Calculated properties

DFT-r2SCAN gives C-type O3Pm2 a conventional cell volume of 1342 Å³ and a number of formula units Z of 16.
DFT-PBEsol gives Bi2C3N6 [No. 167] a unit cell volume (hexagonal axes) of 1174 Å³ and a number of formula units Z of 6.
r2SCAN+rVV10 gives CdMgO4Sn2 [No. 99] a conventional cell volume of 119.0 Å³, a number of atoms in the cell of 8 and a volume per atom of 14.87 Å³.
DFT-PBEsol predicts that GaMnPd2 [No. 225] has a volume of the conventional unit cell of 227.5 Å³ and a number of formula units Z of 4.
MEAM (force field) predicts that MnFe2Ni [P3m1] has a unit cell volume (4 atoms) of 46.98 Å³.
PET-OMat-S (machine-learned potential) predicts that Al3CuNi [No. 156] has a volume of the unit cell of 71.24 Å³ and a number of atoms in the cell of 5.
DFT-PBE predicts that CGeSn2 [No. 25] has a unit cell volume of 90.60 Å³ and a number of atoms in the cell of 4.
SevenNet-l3i5+D3(BJ) (machine-learned potential) predicts that Ba2BrClO2Zn [No. 107] has a cell volume (Z = 2) of 298.8 Å³.